Calculated properties

orthorhombic MgFeCrO4 (Imma, orthorhombic); harmonic phonons in HSE06 (as a correction to r2SCAN's, with PBEsol+U's Born charges); mean phonon frequency by HSE06: 398 cm⁻¹; zero-point energy by HSE06: 74.1 meV per atom; lowest phonon among the waves that double the cell (negative if imaginary) by HSE06: 106 cm⁻¹; top of the phonon spectrum by HSE06: 699 cm⁻¹; root-mean-square displacement of Mg along one axis at 0 K by HSE06: 0.0483 Å; mean force constant of Mg by HSE06: 192.7 N/m